Q: What does DFT (PBEsol) give for Ga3AlPSb3 in Cm?
A: The formation energy is -0.16 eV/atom.

Task: estimate the DFT (r2SCAN) result for Ag8 Au3 in C2/m.
Answer: formation energy -0.06 eV/atom

Q: What does r2SCAN0 give for Ca5 Hg6 O11 in Cmcm?
A: The formation energy is -1.68 eV/atom.

Q: What does r2SCAN+rVV10 give for Pu3 S8 Tl4 U1 in R3̄m?
A: The formation energy is -1.48 eV/atom.

Q: What does DFT (PBEsol) give for As4 Cd1 Cs2 P2 Zn7 in Fmm2?
A: The formation energy is -0.27 eV/atom.

Q: What does hybrid DFT (HSE06) give for Al2 Cu1 Pd1 in P4/mmm (remark: doubtful: it includes the strain energy of another functional's geometry)?
A: The formation energy is -0.65 eV/atom.

Task: estimate the DFT (r2SCAN) result for UO3 in I41/amd.
Answer: formation energy -3.21 eV/atom
When UO3 (γ) is measured, the formation enthalpy is -1223.8 kJ/mol (298.15 K).

Q: What does rev-vdW-DF2 give for Mo1 Pt2 S4 Se1 Te1 in P1?
A: The formation energy is -0.38 eV/atom.